Formula  Method  Remark  Result
Ag(001) on LaGaO<sub>3</sub>(120)  r2SCAN+rVV10  this method failed a lab check: a work of adhesion's change between two substrates  work of separation 0.80 J/m²; work of adhesion (at most twice the metal's surface energy) 0.80 J/m²; contact angle 113 degrees
NaI(110) [Fm-3m] covered by PdCu<sub>3</sub>(110) [Pm-3m]  r2SCAN+rVV10  this method failed a lab check: work of separation  work of separation 0.88 J/m²